First-principles data

[r2SCAN] Pb0.5Ti0.5O2 (space group P4_2/mnm), random solid solution: mixing energy per atom (ΔE_mix) = 48.7 meV/atom, interaction parameter of mixing Ω_mix = 0.584 eV per shared site, mass density = 7.21 g/cc, departure of the cell volume from Vegard's law (positive if larger) = 0.7 %
[r2SCAN] La12Ru6Bi (space group Im-3): occupation n_6s per Bi atom = 1.7, band center ε_6s − E_F of occupied Bi states = -10.70 eV, occupation n_6p per Bi atom = 3.7, band center ε_6p − E_F of occupied Bi states = -2.31 eV
[r2SCAN+U] ZnMn2(PO4)2 (space group C2/c): ΔE_f = -2.33 eV atom⁻¹
[r2SCAN] bixbyite Ga2O3: electric field gradient V_zz at O = -2.64 ×10²¹ V/m², EFG asymmetry parameter η at the O site = 0.38, modulus of the oxygen nuclear quadrupole coupling e²Qq/h = 1.63 MHz, highest-frequency O NQR line = 0.477 MHz
[r2SCAN] Sc4CoZn3 (space group Im-3m), (110) slab: surface energy per unit area = 1.45 J/m^2
[r2SCAN+rVV10] C18H28MnN6O2S2 (space group P-1): net magnetic moment μ = 0.09 μ_B/atom
[r2SCAN] ScFe3C (space group Pm-3m) (remark: the magnetic order is undecided): net magnetic moment μ = 0.00 μ_B/atom
[r2SCAN] BaLuSi4N7 (space group P6_3mc): average Bader charge of Ba = 1.48 e, average Bader charge of Lu = 2.13 e, average Bader charge of Si = 3.14 e, average Bader charge of N = -2.31 e
[HSE06 with spin–orbit coupling] AlGaAs (Al content 56.25%)/In0.1875Al0.625Ga0.1875P heterojunction, (110) orientation, at the in-plane lattice constant of GaAs: conduction band offset of In0.1875Al0.625Ga0.1875P with respect to Al0.5625Ga0.4375As = -0.249 eV, valence band offset of Al0.5625Ga0.4375As with respect to In0.1875Al0.625Ga0.1875P = 0.428 eV, calculated band gap of Al0.5625Ga0.4375As = 1.943 eV, calculated band gap of In0.1875Al0.625Ga0.1875P = 2.122 eV
[r2SCAN with HSE06's shift] amorphous Ge0.61Al0.33Ti0.06O1.835 (remark: a learned potential made the glass): calculated optical band gap (Tauc) = 4.567 eV, n (λ = 633 nm) = 1.724
[HSE06 with spin–orbit coupling] AlPSb (Sb content 37.5%)/GeSn (Sn content 12.5%) heterojunction, (110) orientation, at the in-plane lattice constant of Ge0.90625Sn0.09375 (remark: this method failed a lab check: barrier for electrons): conduction band offset of Ge0.875Sn0.125 with respect to AlP0.625Sb0.375 = -0.115 eV
[r2SCAN] BaCaIn2Al2Te8 (space group P422), -3% biaxial strain in the (001) plane: mean atomic volume = 34.2 Å³/atom